Computed values

According to DFT-r2SCAN, the 193Ir Mössbauer spectrum of Ir$_2$ZnSi (Cmcm) has an iridium isomer shift referenced to metallic iridium of -0.81 mm/s.

At the r²SCAN+rVV10 level, non-crystalline antimony-selenium-sulfur (28 at.% Sb, 52 at.% Se and 20 at.% S) (remark: a learned potential made the glass; this method failed its lab check; its conductivities tend to be low) shows a κ$_{AF}$(100 K) of 0.152 W/m·K, a κ$_{AF}$(150 K) of 0.161 W/m·K, a κ$_{AF}$(200 K) of 0.164 W/m·K, a κ$_{AF}$(250 K) of 0.166 W/m·K, a κ$_{AF}$(400 K) of 0.168 W/m·K and a κ$_{AF}$(500 K) of 0.169 W/m·K.